Calculated properties

DFT (PBEsol) predicts that neutral antisite yttrium on the manganese sublattice in MnYBaS4 (P2_1/m, no. 11) (calculated in a cell of 28 atoms) has an average DOS within approximately ±0.4 eV of the Fermi level of 0.176 states/eV per atom, a spin polarization around the Fermi energy of 80.18 %, a total spin magnetic moment of the cell of 12 μB and a largest atomic spin magnetic moment of 3.192 μB.